formula & symmetry & functional & result \\
\hline
monoclinic TlGaSe2 & C2/c & r²SCANh & unit-cell volume (Z = 16) 1830 Å³; volume per atom 28.60 Å³ \\
CoAgGe$_{2}$ & Pmn2$_{1}$ & PBE & conventional cell volume 134.3 Å³; number of formula units Z 2 \\
double perovskite La$_{2}$CoFeO$_{6}$ & P2$_{1}$/c & r²SCAN & unit cell volume (Z = 2) 235.8 Å³; volume per atom 11.79 Å³ \\
TiV$_{2}$RuN$_{4}$ & P$\bar{3}$m1 & r²SCAN+SOC & unit cell volume 72.77 Å³; number of formula units Z 1 \\
PdS & P4$_{2}$/mmc & PBEsol & conventional cell volume 73.49 Å³; number of atoms in the cell 4 \\
C$_{16}$H$_{10}$O$_{4}$ & P$\bar{1}$ & r²SCAN+rVV10 & cell volume (Z = 2) 534.6 Å³; volume per atom 8.910 Å³ \\
HfWO$_{5}$ & I4mm & PET-OMAD-S (machine-learned potential) & cell volume V (Z = 2) 268.4 Å³ \\
CuPt & P$\bar{6}$m2 & PBEsol & unit cell volume 26.90 Å³; number of formula units Z 1 \\
pseudobrookite-type Sc$_{2}$TiO$_{5}$ & - & rigid-ion Morse (force field) & cell volume V 407.1 Å³; number of formula units Z 4 \\
IrCu$_{4}$Al$_{3}$ & P3m1 & MACE-MPA-0 (machine-learned potential) & unit cell volume 109.1 Å³; number of formula units Z 1 \\
Zr$_{3}$CN$_{2}$ & P$\bar{6}$2m & TM & conventional cell volume (Z = 1) 75.87 Å³; volume per atom 12.65 Å³ \\
KNaTaNbO$_{6}$ & F$\bar{4}$3m & r²SCAN & unit cell volume 501.6 Å³; number of atoms in the cell 40 \\
SrAuH$_{3}$ & R3m & HSE12s & conventional cell volume (hexagonal axes, Z = 3) 218.5 Å³ \\
LaPtGe$_{3}$ & P2/m & PET-MAD-S 1.6 (machine-learned potential) & cell volume (10 atoms) 210.9 Å³ \\
LiNaO & P4/nmm & PBEsol & volume of the conventional unit cell (Z = 2) 60.42 Å³; volume per atom 10.07 Å³ \\
Pb5Se4Te & C2/m & BLYP & cell volume V 666.1 Å³; number of formula units Z 2; volume per atom 33.31 Å³ \\